DFT results

Crystal, Space group, Functional, Poisson coefficient, Theoretical density [g/cc], Hydrostatic bulk modulus [GPa]
SrIr6SiAs3, P-6m2, r2SCAN, 0.37, 14.3, 220